Computed values

| formula | space group | functional | result |
|---|---|---|---|
| Co1 Mn1 Nb1 Ti1 | P4mm, No. 99 | r2SCAN | electrons per atom (filled shells, Ti 3d) 2.9; band centre from the Fermi level (filled shells, Ti 3d) -2.07 eV; electrons per atom (filled shells, Nb 4d) 4.4; band centre from the Fermi level (filled shells, Nb 4d) -2.77 eV; electrons per atom (filled shells, Mn 3d) 6.0; band centre from the Fermi level (filled shells, Mn 3d) -1.75 eV |
| Cd3 O4 Sr1 | Cmmm, No. 65 | r2SCAN | electrons per atom (filled shells, Cd 4d) 9.9; band centre from the valence band top (filled shells, Cd 4d) -6.71 eV; electrons per atom (filled shells, O 2p) 5.3; band centre from the valence band top (filled shells, O 2p) -1.75 eV |
| Ga1 O6 Sb1 Ti1 | P42nm, No. 102 | r2SCAN | electrons per atom (filled shells, Ga 4s) 0.5; band centre from the valence band top (filled shells, Ga 4s) -6.28 eV; electrons per atom (filled shells, Ga 4p) 0.7; band centre from the valence band top (filled shells, Ga 4p) -4.22 eV; electrons per atom (filled shells, Ti 3d) 1.9; band centre from the valence band top (filled shells, Ti 3d) -3.59 eV |
| MgCoSn | P4/nmm | r2SCAN | electrons per atom (filled shells, Co 3d) 8.1; band centre from the Fermi level (filled shells, Co 3d) -1.77 eV; electrons per atom (filled shells, Sn 5s) 1.6; band centre from the Fermi level (filled shells, Sn 5s) -7.79 eV; electrons per atom (filled shells, Sn 5p) 3.5; band centre from the Fermi level (filled shells, Sn 5p) -2.97 eV |
| Br6 Cs2 Li1 Tl1 | Fm-3m, No. 225 | r²SCAN+rVV10 | electrons per atom (filled shells, Cs 5p) 6.0; band centre from the valence band top (filled shells, Cs 5p) -6.44 eV; electrons per atom (filled shells, Tl 6s) 1.1; band centre from the valence band top (filled shells, Tl 6s) -5.77 eV; electrons per atom (filled shells, Tl 6p) 1.4; electrons per atom (filled shells, Br 4p) 5.5 |
| Ag3Ga5 | Pmm2 | r2SCAN | electrons per atom (filled shells, Ag 4d) 9.8; band centre from the Fermi level (filled shells, Ag 4d) -5.26 eV; electrons per atom (filled shells, Ga 4s) 1.3; band centre from the Fermi level (filled shells, Ga 4s) -5.58 eV; electrons per atom (filled shells, Ga 4p) 2.0; band centre from the Fermi level (filled shells, Ga 4p) -4.26 eV |
| In4 Pd5 Zn1 | P4/mmm, No. 123 | r2SCAN | electrons per atom (filled shells, Pd 4d) 9.4; band centre from the Fermi level (filled shells, Pd 4d) -3.32 eV; electrons per atom (filled shells, Zn 3d) 10; band centre from the Fermi level (filled shells, Zn 3d) -7.45 eV; electrons per atom (filled shells, In 5s) 1.0; band centre from the Fermi level (filled shells, In 5s) -6.82 eV |
| B1 Pd3 | Imm2, No. 44 | r2SCAN | electrons per atom (filled shells, Pd 4d) 9.2; band centre from the Fermi level (filled shells, Pd 4d) -3.21 eV; electrons per atom (filled shells, B 2p) 2.2; band centre from the Fermi level (filled shells, B 2p) -4.99 eV |
| In5 Ir1 Y1 | P4/mmm, No. 123 | r2SCAN | electrons per atom (filled shells, Y 4d) 2.4; band centre from the Fermi level (filled shells, Y 4d) -2.49 eV; electrons per atom (filled shells, Ir 5d) 8.2; band centre from the Fermi level (filled shells, Ir 5d) -2.75 eV; electrons per atom (filled shells, In 5s) 1.1; band centre from the Fermi level (filled shells, In 5s) -6.03 eV |
| Bi3 Ca2 In2 | C2/m, No. 12 | r²SCAN+rVV10 | electrons per atom (filled shells, In 5s) 1.3; band centre from the Fermi level (filled shells, In 5s) -4.97 eV; electrons per atom (filled shells, In 5p) 1.7; electrons per atom (filled shells, Bi 6s) 1.8; band centre from the Fermi level (filled shells, Bi 6s) -10.71 eV; electrons per atom (filled shells, Bi 6p) 4.0 |
| Np1 Os2 U3 | Cm, No. 8 | r2SCAN | electrons per atom (filled shells, U 6d) 2.7; band centre from the Fermi level (filled shells, U 6d) -2.96 eV; electrons per atom (filled shells, U 5f) 3.1; band centre from the Fermi level (filled shells, U 5f) -1.20 eV; electrons per atom (filled shells, Np 6d) 2.5; band centre from the Fermi level (filled shells, Np 6d) -2.98 eV |
| TaC2H6TeCl5 | Cmc21, No. 36 | r²SCAN+rVV10 | electrons per atom (filled shells, Ta 5d) 3.3; electrons per atom (filled shells, C 2p) 3.5; band centre from the valence band top (filled shells, C 2p) -4.37 eV; electrons per atom (filled shells, H 1s) 0.6; band centre from the valence band top (filled shells, H 1s) -4.75 eV; electrons per atom (filled shells, Te 5s) 1.7 |
| Ni(BrO4)2·6H2O | P-3, No. 147 | r²SCAN+rVV10 | electrons per atom (filled shells, Ni 3d) 8.2; band centre from the valence band top (filled shells, Ni 3d) -0.85 eV; electrons per atom (filled shells, H 1s) 0.3; band centre from the valence band top (filled shells, H 1s) -7.65 eV; electrons per atom (filled shells, Br 4p) 1.7; band centre from the valence band top (filled shells, Br 4p) -7.14 eV |
| Cd1 Hg1 S2 | P3m1, No. 156 | r²SCAN+rVV10 | electrons per atom (filled shells, Hg 5d) 10; band centre from the valence band top (filled shells, Hg 5d) -6.28 eV; electrons per atom (filled shells, Cd 4d) 10; band centre from the valence band top (filled shells, Cd 4d) -7.91 eV; electrons per atom (filled shells, S 3p) 5.1; band centre from the valence band top (filled shells, S 3p) -2.42 eV |
| Ni1 Pt5 Sc6 | Cmmm, No. 65 | r2SCAN | electrons per atom (filled shells, Sc 3d) 1.8; band centre from the Fermi level (filled shells, Sc 3d) -2.94 eV; electrons per atom (filled shells, Ni 3d) 8.9; band centre from the Fermi level (filled shells, Ni 3d) -1.78 eV; electrons per atom (filled shells, Pt 5d) 9.0; band centre from the Fermi level (filled shells, Pt 5d) -3.91 eV |
| Au1 Ba1 Cu1 Sn2 | I-4m2, No. 119 | r2SCAN | electrons per atom (filled shells, Sn 5s) 1.6; band centre from the Fermi level (filled shells, Sn 5s) -7.36 eV; electrons per atom (filled shells, Sn 5p) 3.3; band centre from the Fermi level (filled shells, Sn 5p) -2.60 eV |
| C8H20Cl3NPd | Immm | r²SCAN+rVV10 | electrons per atom (filled shells, C 2p) 3.1; band centre from the valence band top (filled shells, C 2p) -4.83 eV; electrons per atom (filled shells, Cl 3p) 5.5; band centre from the valence band top (filled shells, Cl 3p) -2.26 eV |
| Ga2 La1 Ni4 Zn1 | R-3m, No. 166 | r2SCAN | electrons per atom (filled shells, La 5d) 2.3; band centre from the Fermi level (filled shells, La 5d) -2.02 eV; electrons per atom (filled shells, La 4f) 0.2; band centre from the Fermi level (filled shells, La 4f) -1.44 eV; electrons per atom (filled shells, Ni 3d) 8.9; band centre from the Fermi level (filled shells, Ni 3d) -1.95 eV |
| B2 In5 Pt6 | P-62m, No. 189 | r2SCAN | electrons per atom (filled shells, Pt 5d) 8.9; band centre from the Fermi level (filled shells, Pt 5d) -4.36 eV; electrons per atom (filled shells, In 5s) 1.2; band centre from the Fermi level (filled shells, In 5s) -6.13 eV; electrons per atom (filled shells, In 5p) 1.9; band centre from the Fermi level (filled shells, In 5p) -4.32 eV |
| Ni2 Pd1 Sc3 Sn3 | P-62m, No. 189 | r2SCAN | electrons per atom (filled shells, Sc 3d) 1.9; band centre from the Fermi level (filled shells, Sc 3d) -2.13 eV; electrons per atom (filled shells, Ni 3d) 8.9; band centre from the Fermi level (filled shells, Ni 3d) -1.94 eV; electrons per atom (filled shells, Pd 4d) 9.3; band centre from the Fermi level (filled shells, Pd 4d) -4.23 eV |
| Ge1 Rh1 Te3 | R-3, No. 148 | r²SCAN+rVV10 | electrons per atom (filled shells, Rh 4d) 8.3; band centre from the valence band top (filled shells, Rh 4d) -2.63 eV; electrons per atom (filled shells, Ge 4s) 1.4; band centre from the valence band top (filled shells, Ge 4s) -9.18 eV; electrons per atom (filled shells, Ge 4p) 2.6; electrons per atom (filled shells, Te 5s) 1.8 |
| C5 Ni2 Yb4 | Pmm2, No. 25 | r2SCAN | electrons per atom (filled shells, C 2p) 3.2; band centre from the Fermi level (filled shells, C 2p) -4.08 eV |
| Mg5 Rh6 Zr1 | Cmmm, No. 65 | r2SCAN | electrons per atom (filled shells, Zr 4d) 3.0; band centre from the Fermi level (filled shells, Zr 4d) -2.87 eV; electrons per atom (filled shells, Rh 4d) 8.7; band centre from the Fermi level (filled shells, Rh 4d) -2.06 eV |
| Sc2TaRu3 | P4/mmm | r2SCAN | electrons per atom (filled shells, Sc 3d) 1.8; band centre from the Fermi level (filled shells, Sc 3d) -1.98 eV; electrons per atom (filled shells, Ta 5d) 3.7; band centre from the Fermi level (filled shells, Ta 5d) -3.21 eV; electrons per atom (filled shells, Ru 4d) 7.4; band centre from the Fermi level (filled shells, Ru 4d) -2.28 eV |
| Bi2 Mg1 Na2 Zn1 | Ibam, No. 72 | r²SCAN+rVV10 | electrons per atom (filled shells, Zn 3d) 10; band centre from the valence band top (filled shells, Zn 3d) -7.48 eV; electrons per atom (filled shells, Bi 6s) 1.8; band centre from the valence band top (filled shells, Bi 6s) -10.88 eV; electrons per atom (filled shells, Bi 6p) 4.7; band centre from the valence band top (filled shells, Bi 6p) -2.19 eV |
| Ca2SnBiN | P4/mmm | r2SCAN | electrons per atom (filled shells, Sn 5s) 1.7; band centre from the Fermi level (filled shells, Sn 5s) -6.77 eV; electrons per atom (filled shells, Sn 5p) 2.2; band centre from the Fermi level (filled shells, Sn 5p) -3.08 eV; electrons per atom (filled shells, Bi 6s) 1.8; band centre from the Fermi level (filled shells, Bi 6s) -11.27 eV |
| Ac1 B12 Ce1 | P4/mmm, No. 123 | r2SCAN | electrons per atom (filled shells, Ac 5f) 0.5; band centre from the Fermi level (filled shells, Ac 5f) -4.59 eV; electrons per atom (filled shells, B 2p) 2.4; band centre from the Fermi level (filled shells, B 2p) -5.83 eV |
| Cs4NaHf3H2F19 | P21/m | r2SCAN | electrons per atom (filled shells, Cs 5p) 6.0; band centre from the valence band top (filled shells, Cs 5p) -4.09 eV; electrons per atom (filled shells, Hf 5d) 1.4; band centre from the valence band top (filled shells, Hf 5d) -2.53 eV; electrons per atom (filled shells, H 1s) 0.3; band centre from the valence band top (filled shells, H 1s) -5.61 eV |
| C17H17I2N2P | P-1, No. 2 | r²SCAN+rVV10 | electrons per atom (filled shells, N 2p) 2.9; band centre from the valence band top (filled shells, N 2p) -6.45 eV; electrons per atom (filled shells, I 5p) 5.2; band centre from the valence band top (filled shells, I 5p) -0.92 eV |
| Ti4InC2Te | P-6m2 | r2SCAN | electrons per atom (filled shells, Ti 3d) 2.9; band centre from the Fermi level (filled shells, Ti 3d) -2.45 eV; electrons per atom (filled shells, In 5s) 1.2; band centre from the Fermi level (filled shells, In 5s) -5.35 eV; electrons per atom (filled shells, In 5p) 2.3; band centre from the Fermi level (filled shells, In 5p) -2.61 eV |
| Ba1 Co1 La1 O6 Ta1 | Cm, No. 8 | r²SCAN+U | electrons per atom (filled shells, Co 3d) 7.2; band centre from the valence band top (filled shells, Co 3d) -2.52 eV; electrons per atom (filled shells, Ta 5d) 2.4; band centre from the valence band top (filled shells, Ta 5d) -4.13 eV; electrons per atom (filled shells, O 2p) 5.0; band centre from the valence band top (filled shells, O 2p) -2.72 eV |
| CsNaHgSe2 | Cmme | r²SCAN+rVV10 | electrons per atom (filled shells, Cs 5p) 6.0; band centre from the valence band top (filled shells, Cs 5p) -7.85 eV; electrons per atom (filled shells, Hg 5d) 9.9; band centre from the valence band top (filled shells, Hg 5d) -6.55 eV; electrons per atom (filled shells, Se 4p) 5.1; band centre from the valence band top (filled shells, Se 4p) -1.03 eV |